First-principles data

Task: estimate the r2SCAN+rVV10 result for SrLaPd2Sb2 (P63/mmc).
Answer: strontium electric field gradient (V_zz) -2.49 ×10²¹ V/m², EFG asymmetry parameter η at the Sr site 0.00, Sr quadrupolar coupling magnitude 18.4 MHz, position of the highest-frequency peak in the strontium NQR spectrum 3.07 MHz, palladium electric field gradient (V_zz) 8.54 ×10²¹ V/m² and EFG asymmetry parameter η at the Pd site 0.00

Q: What does r²SCAN give for CuPt2Zr (Pmmn)?
A: The zirconium electric field gradient (V_zz) is 4.05 ×10²¹ V/m², the EFG asymmetry parameter η at the Zr site is 0.21, the Zr quadrupolar coupling magnitude is 17.3 MHz, the position of the highest-frequency peak in the zirconium NQR spectrum is 5.13 MHz, the copper electric field gradient (V_zz) is 4.23 ×10²¹ V/m² and the EFG asymmetry parameter η at the Cu site is 0.07.

Q: What does r²SCAN give for F3Rb (P2_12_12_1)?
A: The rubidium electric field gradient (V_zz) is 1.53 ×10²¹ V/m², the EFG asymmetry parameter η at the Rb site is 0.99, the Rb quadrupolar coupling magnitude is 4.92 MHz and the position of the highest-frequency peak in the rubidium NQR spectrum is 2.84 MHz.

Q: What does r²SCAN give for La2N3Ti (C2/c)?
A: The titanium electric field gradient (V_zz) is -4.54 ×10²¹ V/m², the EFG asymmetry parameter η at the Ti site is 0.62, the Ti quadrupolar coupling magnitude is 27.1 MHz and the position of the highest-frequency peak in the titanium NQR spectrum is 5.57 MHz.